Calculated properties

According to HSE06, orthorhombic NbNi2 in Cmcm (remark: doubtful) has a volume of the unit cell (12 atoms) of 154.5 Å³ and a volume per atom of 12.87 Å³.

At the PET-OMat-S+D3(BJ) (machine-learned potential) level, cubic zinc tin nitride in F-43m shows a volume of the unit cell (Z = 16) of 877.2 Å³.

According to r2SCAN+rVV10, spinel zinc ferrite in Fd-3m has a volume of the unit cell of 593.0 Å³, a number of atoms in the cell of 56 and a volume per atom of 10.59 Å³.

According to HSE06, tetragonal K4CuF6 in I4/mmm has a volume of the unit cell of 387.4 Å³ and a number of atoms in the cell of 22.

At the MS2 level, hexagonal erbium disilicide in P6/mmm shows a volume of the unit cell (3 atoms) of 53.97 Å³.

According to MACE-MPA-0 (machine-learned potential), pyrochlore lutetium titanate in Fd-3m has a volume of the unit cell (Z = 8) of 1010 Å³.

At the PBEsol level, hexagonal KSrSb in P6_3/mmc shows a volume of the unit cell (Z = 2) of 204.9 Å³.

At the PET-OMAD-S (machine-learned potential) level, monoclinic Lu2AgCuS4 in Pm shows a volume of the unit cell (Z = 1) of 160.8 Å³.

At the HSE06+D3(BJ) level, rhombohedral Lu2PbBr2 in R-3m shows a volume of the unit cell (hexagonal axes, Z = 3) of 434.1 Å³.

At the r2SCAN level, monoclinic Co3Pt7 in C2/m shows a volume of the unit cell (20 atoms) of 285.0 Å³ and a volume per atom of 14.25 Å³.

According to r2SCAN, orthorhombic LuNiSi2 in Cmcm has a volume of the unit cell of 246.6 Å³ and a number of formula units Z of 4.

According to r2SCAN+rVV10, orthorhombic Ba3GeO in Pbcm has a volume of the unit cell of 1217 Å³ and a number of formula units Z of 8.

According to LDA, tetragonal dinickel boride in I4/mcm has a volume of the unit cell (Z = 4) of 99.00 Å³ and a volume per atom of 8.250 Å³.

At the r2SCAN+rVV10 level, orthorhombic ScPd2Au in Pmmn shows a volume of the unit cell (8 atoms) of 130.2 Å³.

According to r2SCAN+rVV10, triclinic C8H2O3Br2 in P-1 has a volume of the unit cell (30 atoms) of 405.3 Å³.

At the HSE06 level, LiIrSSe in R3m shows a volume of the unit cell (hexagonal axes) of 250.9 Å³ and a number of formula units Z of 3.

At the r2SCAN level, cubic La3FeIn in Pm-3m shows a volume of the unit cell (Z = 1) of 145.1 Å³ and a volume per atom of 29.01 Å³.

At the PBE level, orthorhombic V2B2C in Cmcm shows a volume of the unit cell (Z = 4) of 164.0 Å³.

According to r2SCAN+D4, trigonal Cd6S4SeTe in P3m1 has a volume of the unit cell (12 atoms) of 325.5 Å³.

At the r2SCAN level, KMgBiI6 in P312 shows a volume of the unit cell of 399.3 Å³ and a number of formula units Z of 1.

According to MS0, tetragonal La2SbTe in P4/mmm has a volume of the unit cell of 136.2 Å³ and a number of atoms in the cell of 4.

According to PET-MAD-S 1.6 (machine-learned potential), hexagonal Zr3Al3C5 in P6_3/mmc has a volume of the unit cell of 269.4 Å³ and a number of atoms in the cell of 22.

According to r2SCAN+U, monoclinic manganese tungstate in P2/c has a volume of the unit cell (Z = 2) of 139.2 Å³.

According to LDA, orthorhombic CuAl4 in Immm has a volume of the unit cell (10 atoms) of 145.3 Å³.

At the r2SCAN level, Ba2CuO2Se in C2/m shows a volume of the unit cell (24 atoms) of 633.1 Å³.

According to r2SCAN, tetragonal TiCrMnC in P4/nmm has a volume of the unit cell (8 atoms) of 96.08 Å³ and a volume per atom of 12.01 Å³.

At the r2SCAN level, orthorhombic W3VSi4 in Pmmm shows a volume of the unit cell (8 atoms) of 111.2 Å³ and a volume per atom of 13.90 Å³.

According to r2SCAN, RbTeF5 in Ima2 has a volume of the unit cell of 543.8 Å³ and a number of atoms in the cell of 28.

At the PBE level, Sr2NBr in R-3m shows a volume of the unit cell (hexagonal axes, Z = 3) of 299.8 Å³.

At the r2SCAN+rVV10 level, rhombohedral Bi4SeTe5 in R-3m shows a volume of the unit cell (hexagonal axes, 30 atoms) of 1018 Å³.

According to r2SCAN, tetragonal LaPt2Sn2 in I4/mmm has a volume of the unit cell (Z = 2) of 228.3 Å³.

According to PBE, rhombohedral strontium disilicide in R-3m has a volume of the unit cell (hexagonal axes, 9 atoms) of 226.0 Å³.